DFT results

Formula & Symmetry & Method & Result \\
\hline
monoclinic BiSb$_3$Se$_4$Te$_2$ & Cm, monoclinic & HSE06+D3(BJ) & hole mass (harmonic mean over directions) 0.309 m_e; energy of mixing from Sb2Se2Te and Bi2Se2Te in the R3m structure 7.919 meV/atom \\
hexagonal RbCuS & P6$_3$/mmc, hexagonal & vdW-DF-cx & hole mass (harmonic mean over directions) 0.292 m_e \\